With DFT-r2SCAN, we obtain for BaTa4O6 (space group P4/mmm) a conventional cell volume (11 atoms) of 143.1 Å³ and a volume per atom of 13.01 Å³. With MS2, we obtain for Li₃Hg (space group Fm3̄m) a unit cell volume of 272.7 Å³ and a number of atoms in the cell of 16. Calculations on Y₆NbO₁₂ (space group R3̄) with DFT-r2SCAN yield a unit cell volume (hexagonal axes) of 771.2 Å³ and a number of formula units Z of 3. Calculations on AcTc₂Ru₂Ge₂ (space group Cmmm) with DFT-r2SCAN yield a unit cell volume (14 atoms) of 251.3 Å³. Calculations on Ga₄NP₂As (space group Pm) with DFT-PBEsol yield a unit-cell volume of 145.3 Å³ and a number of atoms in the cell of 8. With PET-MAD-S 1.6 (machine-learned potential), we obtain for Sr2LiAuP2 (space group Pmm2) a unit cell volume (12 atoms) of 274.8 Å³. With Tersoff (force field), we obtain for Si4C (space group I41/amd) (remark: doubtful: it relaxed to a cell whose proportions differ from the given one's by over 8%) a conventional cell volume (20 atoms) of 306.5 Å³. With r²SCAN+rVV10, we obtain for Cu₂Ga₂TaSe₅ (space group P1) a unit cell volume of 1710 Å³ and a number of atoms in the cell of 80. With DFT-r2SCAN, we obtain for MgZr₂Ti (space group P4/mmm) a cell volume (Z = 1) of 86.55 Å³. Calculations on Ag₂SeO₃ (space group P31m) with r²SCAN+rVV10 yield a volume of the conventional unit cell of 101.5 Å³, a number of atoms in the cell of 6 and a volume per atom of 16.92 Å³. Calculations on ordered ZrBr₂.₅Cl₁.₅ (space group P1) with DFT (LDA) yield a volume of the unit cell of 283.0 Å³ and a number of atoms in the cell of 10. Calculations on Bi₂PbSnO₆ (space group Pmm2) with DFT-PBEsol yield a unit-cell volume of 167.0 Å³ and a number of atoms in the cell of 10.